Cd2AsCl2 (#14)
functional: HSE06 hybrid DFT
theoretical direct band gap: 2.08 eV

L1₁-ordered PtCu
functional: revPBE
cell volume per atom: 14.3 Å^3/atom